At the HISS level, Hf6W3Pd2Au (Cmmm, no. 65) shows a cell volume per atom of 18.5 Å^3/atom. At the r2SCAN+rVV10 level, Bi2Sn3Se6 (R-3m, no. 166) shows a distance to the convex hull of 22 meV/atom, a cohesive energy per atom of 3.32 eV/atom, a ρ of 6.76 g/cm³ and a SOC-corrected formation energy of -0.389 eV/atom. Experiment gives Bi2Sn3Se6 (orthorhombic) a density of 6.883 g/cm³ (calculated from X-ray cell). According to r2SCAN+rVV10, CsAg2ClF2 (P21/m) has a cell volume per atom of 22.6 Å^3/atom. According to PBEsol+SOC, HoSe (I4/mmm, no. 139) (+3% uniaxial strain along [100], other dimensions held) has a magnetic moment of 0.00 μB per atom. At the r2SCAN with HSE06 band edges level, a H interstitial (H_i) in K2Zr(BO3)2 (R-3m, no. 166) (in the growth that favours it most) shows a charge-state +1 formation energy (EF at the VB maximum) of -0.95 eV and a charge-state -1 formation energy (EF at the VB maximum) of 5.57 eV. At the r2SCAN+rVV10 level, Ba8CoFe3S16 (Pm, no. 6) (remark: the magnetic order is undecided) shows a largest local moment of 3.18 μ_B, a magnetization of 0.00 T, a magnitude of the spin polarisation P at the Fermi energy of 0.00 % and a ferromagnetic stabilization energy relative to the lowest competing magnetic order of -42 meV per magnetic atom. At the r2SCAN+rVV10 level, I-42d ZnSnP2(100) on F-43m BeTe(100), fit 2 (remark: not checked against measurements) shows a valence band offset of ZnSnP2 with respect to BeTe of 0.27 eV and a conduction band offset of ZnSnP2 with respect to BeTe of -0.47 eV. According to PBEsol+D3(BJ), SP2O6F2 (P-3, no. 147) (remark: doubtful: it includes the strain energy of another functional's geometry) has an enthalpy of formation of -1.76 eV/atom. According to TM, Sr2Ag2PAs (P-6m2, no. 187) has a calculated energy band gap of 0.15 eV. At the r2SCAN+U shifted to the HSE06 gap level, Na2CoO3 (C2/m, no. 12) shows a direct optical absorption onset E_onset at 1 μm⁻¹ of 2.86 eV, a calculated offset of the absorption onset above the band gap of 0.12 eV, a direct optical absorption onset E_onset at 10 μm⁻¹ of 3.22 eV, an α_direct at λ = 589 nm of 0.00 per μm and a η_max of an ideal 0.5 μm thick solar cell (direct transitions only) of 5.9 %. According to SOGGA11, CaAuHg3 (I4mm, no. 107) (remark: without LO-TO splitting) has an ω_max(Γ) of 135 cm⁻¹. According to DFT-r2SCAN, ordered Hf0.5Zr1.5C (P-3m1, no. 164) has a partial DOS of Hf 5d states at EF per eV and Hf atom of 0.60, a partial DOS of Zr 4d states at EF per eV and Zr atom of 0.71 and a partial DOS of C 2p states at EF per eV and C atom of 0.10. At the DFT-r2SCAN level, TiPd2Al3 (P4/mmm, no. 123) shows a width of the hyperbolic region of 0.00 eV and an average interband ε₂ between 800 and 2500 nm of 38. At the DFT-r2SCAN level, CdCN2 (R-3m) shows a hole effective mass in the Fröhlich model of 0.99 m0 and a Fröhlich effective mass for electrons of 0.66 m0. At the DFT-r2SCAN level, Na2Mg(CO3)2 (R-3, no. 148) shows an electron mass m* in the basal (ab) plane of 1.1 m0 and an electron mass parallel to the c-axis of 2.0 m0. At the DFT-r2SCAN level, rhombohedral BaTiO3 (+2.4% biaxial strain in the (0001) plane) shows a lowest zone-center optical phonon frequency (negative if imaginary) of 144.4 cm⁻¹. At the HSE06+D3(BJ) level, TeOSe (P21/m) shows a cell volume per atom of 19.0 Å^3/atom. According to DFT-r2SCAN, SrCu4Si (Cmmm, no. 65) has an electric field gradient Vzz at Sr of 5.82 ×10²¹ V/m², an EFG asymmetry parameter η at the Sr site of 0.37, an unsigned quadrupole coupling constant (QCC) of Sr of 42.9 MHz, a highest nuclear quadrupole resonance frequency of strontium of 7.08 MHz, an electric field gradient Vzz at Si of 2.39 ×10²¹ V/m² and an EFG asymmetry parameter η at the Si site of 0.82. At the DFT-r2SCAN level, BaB2O4 (R-3c) (at 300 K) shows a 50% quantile of the κL-weighted phonon frequency distribution for a 100 nm grain size of 43 cm⁻¹ and a 90% quantile of the κL-weighted phonon frequency distribution for a 100 nm grain size of 113 cm⁻¹. At the DD-RSH-CAM level, antisite Ga on the Sc sublattice (Ga_Sc) in orthorhombic Sr2ScGaO5 shows a (2+/+) level relative to the valence band maximum of 0.94 eV, a (2+/+) level's depth below the conduction band minimum of 5.06 eV, a (+/0) level relative to the valence band maximum of 1.24 eV and a (+/0) level's depth below the conduction band minimum of 4.76 eV. According to DFT-r2SCAN, LaYbSn (I4/mmm, no. 139) has an unscreened free-electron (Drude) plasma energy of 1.20 eV, a lowest unscreened intraband plasma energy over electric-field directions of 1.14 eV, a lowest plasmon frequency of 12.13 eV, a fraction of incident sunlight absorbed by an opaque specimen of 51 %, a visible transmittance T_vis at a film thickness of 10 nm of 31 % and a width of the hyperbolic region of 0.00 eV. According to r2SCAN+rVV10, botallackite (Cu2(OH)3Cl) has a F_vib(50 K) of 142 meV/atom, a F_vib(100 K) of 141 meV/atom, a F_vib(200 K) of 132 meV/atom, a F_vib(298 K) of 117 meV/atom, a F_vib(600 K) of 42 meV/atom and a F_vib(1000 K) of -105 meV/atom. According to DFT-r2SCAN, Ca2AgBiS4 (Fmm2) has a DOS-weighted average of E − E_VBM over occupied S 3p states of -2.74 eV. According to DFT-r2SCAN, Mg6SnAl (P4/mmm, no. 123) has an a-axis length of 4.407 angstrom, a cell length c of 8.776 angstrom, a ρ of 2.841 g/cm³, a mean nearest-neighbour distance of 3.074 angstrom, a shortest bond length from Mg to its first coordination sphere of 3.060 angstrom and a maximum distance from Mg to its first-shell neighbors of 3.159 angstrom.